First-principles data

Task: estimate the Boltzmann equation in r2SCAN result for Zn3Ga4N6 in Pnnm, #58 (temperature: 300).
Answer: r2SCAN BTE lattice thermal conductivity at 300 K, averaged over x, y and z 39.90 W m⁻¹ K⁻¹, κ_lat along the lowest-conductivity axis (T = 300 K, r²SCAN) 15.11 W m⁻¹ K⁻¹, ratio of the largest to the smallest principal lattice thermal conductivity at 300 K calculated with r2SCAN 3.7, mode-averaged phonon linewidth normalized by frequency at 300 K with the r2SCAN meta-GGA 0.4 % and wave-like tunneling fraction of the lattice thermal conductivity at 300 K from the Boltzmann transport equation with r2SCAN 0.51 %